[r2SCAN+rVV10] Sb2Se3(100) (Pnma) with a Pr2O2S(01-11) (P-3m1) overlayer: interfacial work of separation = 0.396 J/m², smallest cross-interface atomic separation = 2.20 Å, dipole-induced potential shift at the interface = -0.671 eV
[r2SCAN+rVV10] Ca4P2O(001) (I4/mmm) with a LiH(100) (Fm-3m) overlayer: interfacial work of separation = 0.546 J/m², smallest cross-interface atomic separation = 2.40 Å, dipole-induced potential shift at the interface = 0.194 eV
[r2SCAN+rVV10] ThSe(100) (Fm-3m) with a Ti2C(100) (Fd-3m) overlayer: interfacial work of separation = 1.87 J/m², smallest cross-interface atomic separation = 2.55 Å, work function difference (film minus the substrate) = 1.32 eV
[r2SCAN+rVV10] C2/c BiO2(100) on F-43m BN(110): interfacial work of separation = 0.268 J/m², smallest cross-interface atomic separation = 3.00 Å, dipole-induced potential shift at the interface = -0.00149 eV
[r2SCAN+rVV10] P3112 V6C5(0001) on P-6m2 WC(11-20): interfacial work of separation = 5.20 J/m², smallest cross-interface atomic separation = 1.44 Å, work function difference (film minus the substrate) = 0.737 eV
[r2SCAN+rVV10] Si3N4(10-10) (P31c) with a CuInS2(110) (I-42d) overlayer: interfacial work of separation = 1.68 J/m², smallest cross-interface atomic separation = 2.06 Å, dipole-induced potential shift at the interface = 0.84 eV
[r2SCAN+rVV10] Zn(0001) (P63/mmc) with a Ni3Si(111) (Pm-3m) overlayer: interfacial work of separation = 2.45 J/m², smallest cross-interface atomic separation = 2.37 Å, work function difference (film minus the substrate) = 1.02 eV
[r2SCAN+rVV10] P63/mmc Ru(0001) on Pm-3n Nb3Sn(111): interfacial work of separation = 4.85 J/m², smallest cross-interface atomic separation = 2.42 Å, work function difference (film minus the substrate) = 1.19 eV